Calculated properties

Within HSE, Ga on Zr's site in amorphous ZrO2 (remark: this method missed its lab check; a learned potential made the glass; only 2 of 6 sites gave a value) is found to have a standard deviation of the vertical -2 → -3 trap level above the valence band edge, taken over sites of 0.30 eV.
Within r²SCAN, Pd8SnAs2 (No. 12) is found to have an ε″ (interband, 3 eV) of 10 and an ε″ (interband, 5 eV) of 6.5.
Within r²SCAN, Sc8As4PS3 (No. 166) is found to have a Drude plasma frequency of 4.4 eV, a root-mean-square Fermi velocity of 0.69 ×10⁶ m/s, an electron–phonon coupling-weighted log-average phonon energy ħω_log of 25 meV, a ħω̄_2 of 27 meV, a λ⟨ω²⟩ of 180 meV² and a phonon energy at which the cumulative electron-phonon coupling λ(ω) reaches half its total of 28 meV.
Within RPA@r2SCAN, LaPt2Al (No. 166) is found to have an E_f of -1.1 eV atom⁻¹.